We ran vdW-DF-cx on HfZrS₄ (P2₁/m, No. 11) and found that its conventional cell volume (12 atoms) is 236.1 Å³.
When Sr₂AuSb (Fm3̄m, No. 225) is calculated with r2SCAN+rVV10, the cell volume (Z = 4) is 480.8 Å³.
When Pb₄TeSSe₂ (I4/mmm, No. 139) is calculated with PET-OMat-S (machine-learned potential), the cell volume is 491.6 Å³ and the number of formula units Z is 2.
We ran hybrid DFT (HSE06) on BaAg₂SnSe₄ (I4̄2m, No. 121) and found that its unit cell volume is 456.8 Å³ and its number of formula units Z is 2.
When CrMnAs₂ (Pnnm, No. 58) is calculated with DFT-PBEsol, the volume of the conventional unit cell is 120.2 Å³ and the number of formula units Z is 2.
When K₂ThI₆ (P3̄1m, No. 162) is calculated with r2SCAN+rVV10, the unit-cell volume is 431.2 Å³ and the number of atoms in the cell is 9.
We ran HSE06+D3 on PbO2 (P-3m1) and found that its unit-cell volume (3 atoms) is 42.36 Å³.
When LuZrGe (P4/nmm, No. 129) is calculated with DFT (LDA), the conventional cell volume is 125.2 Å³, the number of atoms in the cell is 6 and the volume per atom is 20.87 Å³.